[HSE06 fit to orders] MnTcO3 (R3c), transition: Néel: T_N^MF (HSE06, energy mapping) = 533 K, θCW (HSE06, fit to magnetic configurations) = -617 K, magnon bandwidth W from a fit to HSE06 energies of magnetic configurations = 110 meV, spin-wave velocity vsw from exchange constants fitted to magnetic orders in HSE06 = 10.5 km/s
[r²SCAN+rVV10] monoclinic Tl₂PrScTe₄ (P2/m) (remark: 4f levels left out): energy above hull (E_hull) = 22 meV atom⁻¹, ρ = 6.79 g/cm^3, spin-orbit-corrected formation energy per atom = -1.108 eV/atom
[r2SCAN] orthorhombic Ti₃W₁₃ (Amm2): modulus of rigidity = 120 GPa, elastic modulus (E) = 313 GPa
[r2SCAN] orthorhombic KNiCoSe₂ (C222): bulk elastic modulus = 40 GPa
[r²SCAN+rVV10] La3GaSe6 (Cmc21): average Bader volume of La = 22.2 Å3, average Bader volume of Ga = 15.1 Å3, average Bader volume of Se = 35.1 Å3
[r²SCAN+rVV10] NaInTe2 (I4/mcm): average Bader volume of Na = 11.2 Å3, average Bader volume of In = 21.7 Å3, average Bader volume of Te = 45.2 Å3
[r²SCAN+rVV10] In (101)/ZrO₂ (100) (polar orthorhombic hafnia type) stack (remark: this method failed a lab check: a work of adhesion's change between two substrates): interfacial work of separation = 0.51 J m⁻², effective work of adhesion min(W_sep, 2γ_metal) = 0.51 J m⁻², wetting angle θ = 90 °
[r²SCAN+rVV10] triclinic C₁₇H₁₂FN₃OS₂ (P1̄): effective electron mass at 15° to the [11̄1] direction = 5.4 m_e, effective electron mass at 18° to the [11̄1̄] direction = 30 m_e, effective electron mass at 16° to the [110] direction = 36 m_e
[r2SCAN] hexagonal TiSiC₂ (P6₃mc), pressurized to 10 GPa: V/N = 11.1 Å³ per atom
[r²SCAN with HSE06 band edges] ordered inverse spinel magnesium gallate (P4₁22), missing Mg atom, under the most favorable growth conditions for the defect: formation energy with the Fermi level at midgap = 3.08 eV
[r2SCAN] trigonal Ca₃In₂Ga₄ (P3m1): C11 = 108 GPa, C12 = 40.5 GPa, C13 = 22.0 GPa, C33 = 81.5 GPa, C44 = 51.0 GPa, C14 = -5.9 GPa
[LDA] Y3ScAl4 (Im-3m): DOS within ~0.2 eV of EF = 0.401 states/eV per atom
[Boltzmann equation in r²SCAN, with Cu's mass set to 39.3] chalcopyrite CuBSe₂, temperature: 300, mass of: Cu, mass: 39.3: wave-like tunneling fraction of the lattice thermal conductivity at 300 K from the Boltzmann transport equation in r2SCAN with the mass of one element altered = 2.00 %, four-phonon contribution to the total scattering rate of heat-carrying phonons at 300 K with one element's mass modified (BTE, r2SCAN) = 7.0 %, Λ50 at 300 K (phonon BTE, r2SCAN, mass of one element changed) = 80.6 nm, a-axis lattice thermal conductivity κ_lat at 300 K with mass substitution on one element (r2SCAN, phonon BTE) = 10.11 W/mK, κL along b at 300 K (r2SCAN, phonon BTE, modified mass for one element) = 10.11 W/mK, r²SCAN Boltzmann transport lattice thermal conductivity κ_lat along c at 300 K with an artificial mass for one element = 10.99 W/mK
[r²SCAN with spin–orbit coupling] rhombohedral boron subphosphide (R3̄m), hole carriers: largest ratio of power factor to scattering time at 300 K = 34 ×10¹⁰ W/(m K² s), largest ratio of power factor to scattering time at 600 K = 69 ×10¹⁰ W/(m K² s), largest ratio of power factor to scattering time at 900 K = 110 ×10¹⁰ W/(m K² s)
[r²SCAN+rVV10] monoclinic Ba₄RhI₂Cl (P2/m): imaginary part of the interband dielectric function at 3 eV = 4.6, imaginary part of the interband dielectric function at 5 eV = 2.6
[HSE06] BaBiSb (P3m1): bandgap calculated with spin–orbit coupling (SOC) = 0.00 eV
[HSE06] zircon (ZrSiO₄), complex of an Y substitutional on Zr and H at an interstitial site: binding energy Eb for EF at the VBM (positive means attraction) = 0.14 eV, binding energy Eb for EF at midgap (positive means attraction) = 0.46 eV, binding energy Eb for Fermi level at the host's own trapped electron's level (positive means attraction) = -0.23 eV, binding energy Eb for neutral pair from neutral constituents (positive means attraction) = 5.99 eV
[r2SCAN] Ba2NdBiO6 (C2/m): ΔE(VB1–VB2) = 0.03 eV
[r2SCAN] HfZr3Ru4 (R-3m): imaginary part of the interband dielectric function at 0.5 eV = 23, imaginary part of the interband dielectric function at 0.75 eV = 39, imaginary part of the interband dielectric function at 1 eV = 27, imaginary part of the interband dielectric function at 1.25 eV = 25, imaginary part of the interband dielectric function at 1.5 eV = 24, imaginary part of the interband dielectric function at 2 eV = 23
[r2SCAN] orthorhombic La₁₂GeSi₅ (Immm): V/N = 29.8 Å³ per atom
[vdW-DF2] yellow indium(I) chloride: lattice parameter a = 13.055 Å [measured: a = 12.368 Å (cubic)]
[r2SCAN] YAl2 (P6/mmm), +2% biaxial strain in the (0001) plane: lowest zone-center optical phonon frequency (negative if imaginary) = 166.4 cm⁻¹
[r2SCAN] monoclinic Sr₃Ag₂Sn₇ (P2/m): imaginary part of the interband dielectric function at 3 eV = 12, imaginary part of the interband dielectric function at 5 eV = 4.6
[r²SCAN+SOC] BaHfAs2 (R-3m): DOS within ~0.2 eV of EF = 0.127 states/eV per atom